DFT results

formula; symmetry; functional; result
Cu-In-Au-Sn compound CuIn4AuSn4; No. 5; PBE; "cell volume 504.1 Å³; number of formula units Z 2"
Ti-W-Fe compound Ti2W5Fe6; No. 166; r²SCAN; cell volume V (hexagonal axes, Z = 3) 536.2 Å³
V2WFe; Fm-3m; OFR2; "unit cell volume 205.9 Å³; number of atoms in the cell 16"
CoH3 (cobalt hydride); No. 167; PET-OMat-S (machine-learned potential); "volume of the unit cell (hexagonal axes) 135.1 Å³; number of formula units Z 6"
Pb7Bi4Se13 (lead bismuth selenide); No. 12; r²SCAN+D3; "unit cell volume 1399 Å³; number of atoms in the cell 48"
ordered Mg0.5Hg0.5I; No. 194; PBEsol; conventional cell volume (8 atoms) 326.5 Å³
CuNbMo14; Cmmm; MACE-MPA-0 (machine-learned potential); "volume of the unit cell (Z = 2) 502.8 Å³; volume per atom 15.71 Å³"
SnPb2O4; P1; rVV10; "volume of the conventional unit cell 257.5 Å³; number of atoms in the cell 14"
AlTeI; No. 186; r²SCAN+rVV10; "unit-cell volume 210.8 Å³; number of atoms in the cell 6; volume per atom 35.14 Å³"
Be2SnGeAs4; No. 17; r²SCAN+rVV10; "cell volume 333.0 Å³; number of formula units Z 2"
Zr3Sb (zirconium antimonide); No. 59; PBEsol; volume of the unit cell (8 atoms) 171.3 Å³
Ag5InF8 (silver indium fluoride); No. 82; r²SCAN; "cell volume V 369.1 Å³; number of formula units Z 2"
Ba2MnO4 (barium manganese oxide); No. 139; PBEsol; "unit-cell volume 198.0 Å³; number of atoms in the cell 14"
Pr-Ru-Hg compound Pr4RuHg; No. 216; r²SCAN+rVV10; "volume of the unit cell 2716 Å³; number of formula units Z 16"
HgZn3S3Se; No. 160; PBEsol; "unit-cell volume (hexagonal axes) 513.9 Å³; number of formula units Z 3"
AuGaNI; No. 160; rev-vdW-DF2; "volume of the conventional unit cell (hexagonal axes) 254.1 Å³; number of formula units Z 3"
antiperovskite Fe3ZnC; -; PBEsol; "cell volume V (Z = 1) 51.76 Å³; volume per atom 10.35 Å³"
Ge2CSi7; Cm; PBE; unit-cell volume (20 atoms) 371.3 Å³
Mn7Ni2Sb8 (manganese nickel antimonide); No. 8; r²SCAN; "cell volume V 686.1 Å³; number of atoms in the cell 34; volume per atom 20.18 Å³"
HfRh2IrB (hafnium rhodium iridium boride); No. 123; r²SCAN; unit cell volume (5 atoms) 69.40 Å³
GeHfO4; No. 113; PBE; conventional cell volume (12 atoms) 135.1 Å³
Zr2PtNiSi2 (zirconium platinum nickel silicide); No. 160; LDA; unit cell volume (hexagonal axes, 18 atoms) 306.5 Å³
Ca3Ni4As4 (calcium nickel arsenide); No. 71; r²SCAN; "conventional cell volume 388.1 Å³; number of formula units Z 2"
trigonal BaSi2; -; r²SCAN; "cell volume V (3 atoms) 76.56 Å³; volume per atom 25.52 Å³"
TlPb4SbO6; No. 35; r²SCAN+rVV10; "unit cell volume 470.2 Å³; number of formula units Z 2"
Ca5Ni2O9 (calcium nickel oxide); No. 150; r²SCAN+U+rVV10; "unit-cell volume 555.8 Å³; number of formula units Z 3; volume per atom 11.58 Å³"
Hf-Ag-Ni-Al compound Hf2AgNi3Al2; No. 115; r²SCAN-L; "unit cell volume 118.7 Å³; number of formula units Z 1"
fcc Pd; -; r²SCAN; conventional cell volume (4 atoms) 60.15 Å³
Al2B2PN3; No. 42; r²SCAN+D3(BJ); "volume of the unit cell 311.8 Å³; number of formula units Z 4; volume per atom 9.744 Å³"
CaCdSi (calcium cadmium silicide); No. 63; SG4; "unit cell volume 268.1 Å³; number of formula units Z 4"
tetragonal LaVO4; I41/amd; PET-OMat-S (machine-learned potential); "cell volume V 374.6 Å³; number of formula units Z 4; volume per atom 15.61 Å³"
Ti3Au; P4/mmm; PET-OMAD-S (machine-learned potential); "volume of the unit cell (4 atoms) 65.86 Å³; volume per atom 16.47 Å³"